Simulation summary

At₂Br (C2, no. 5) by r2SCAN+rVV10 -> effective mass of electrons at an angle of 2° to the crystallographic c axis 0.34 m0, electron effective mass along b 1.5 m0, effective electron mass at 2° to the a* axis 4.4 m0